Calculations on Al4Mo2O9 (P-3c1, trigonal) with DFT (r2SCAN) yield a cell volume V (30 atoms) of 279.9 Å³.

With BEEF-vdW, we obtain for Ga2Al2AsSb3 (Fmm2, orthorhombic) a cell volume V (32 atoms) of 921.7 Å³ and a volume per atom of 28.80 Å³.

With DFT (r2SCAN), we obtain for CoNi2 (P-3m1) a cell volume V of 31.74 Å³ and a number of formula units Z of 1.

Calculations on FeI2 (P-3m1) with optB88-vdW yield a cell volume V of 92.94 Å³ and a number of atoms in the cell of 3.

Calculations on KSrTiBiO6 (F-43m) with SevenNet-0 (machine-learned potential) yield a cell volume V (40 atoms) of 547.9 Å³.

With DFT (r2SCAN), we obtain for Zn4Be13S16 (C2, monoclinic) a cell volume V (Z = 2) of 1030 Å³ and a volume per atom of 15.60 Å³.

Calculations on Bi3Sb2Se (P-3m1, trigonal) with SCAN yield a cell volume V (Z = 1) of 183.0 Å³.

Calculations on CsInBr3 (P-3m1) with r2SCAN+rVV10 yield a cell volume V (Z = 2) of 418.0 Å³.

Calculations on SrCeAlO4 (I4mm, tetragonal) with PET-OMat-S (machine-learned potential) yield a cell volume V of 177.8 Å³, a number of atoms in the cell of 14 and a volume per atom of 12.70 Å³.

With r2SCAN+rVV10, we obtain for CuSc6I10 (P-1, triclinic) a cell volume V (Z = 1) of 541.3 Å³ and a volume per atom of 31.84 Å³.

Calculations on AuIn5Se8 (P-42m, tetragonal) with r2SCAN+rVV10 yield a cell volume V (14 atoms) of 391.4 Å³ and a volume per atom of 27.96 Å³.

With r2SCAN+D3(BJ)-ATM, we obtain for Ca2ZrO4 (Pbam) a cell volume V (14 atoms) of 183.7 Å³.

Calculations on Ag16Hg8CrSi7O32 (P1, triclinic) with DFT (r2SCAN) yield a cell volume V of 918.4 Å³ and a number of atoms in the cell of 64.

With PBEsol+D4, we obtain for HgGaTeI (P3m1, trigonal) a cell volume V (Z = 1) of 124.9 Å³ and a volume per atom of 31.22 Å³.

With r2SCAN+SOC, we obtain for W2GaC (R3m, rhombohedral) a cell volume V (hexagonal axes) of 155.8 Å³ and a number of formula units Z of 3.

Calculations on Ga2O3 (Pnma) with r2SCAN+U yield a cell volume V of 191.4 Å³ and a number of formula units Z of 4.